First-principles data

Crystal & Symmetry & Functional & Remark & Result \\
\hline
Sn2TiMg2Se8 & #19 & r2SCAN & - & unit cell volume 1328 Å³; number of atoms in the cell 52; volume per atom 25.54 Å³ \\
Al2Mn2LaB & #123 & PBE & - & unit cell volume 96.06 Å³; number of formula units Z 1 \\
GaNiTi4N2 & #187 & PET-OMat-S (machine-learned potential) & - & unit cell volume (8 atoms) 100.3 Å³; volume per atom 12.54 Å³ \\
Zr3C & #182 & r2SCAN+rVV10 & - & unit cell volume (8 atoms) 152.0 Å³; volume per atom 19.00 Å³ \\
MoTiSSe3 & #156 & GFN1-xTB (tight binding) & doubtful: it relaxed to a cell whose proportions differ from the given one's by over 8% & unit cell volume 115.3 Å³; number of formula units Z 1; volume per atom 19.22 Å³ \\
SiC & #156 & PBEsol & - & unit cell volume (Z = 5) 103.5 Å³ \\
ordered SrBr0.5I1.5 & #156 & PBE+D3(BJ) & - & unit cell volume 254.4 Å³; number of atoms in the cell 6 \\
MnCuO2 & #12 & r2SCAN+D4 & - & unit cell volume (8 atoms) 91.36 Å³ \\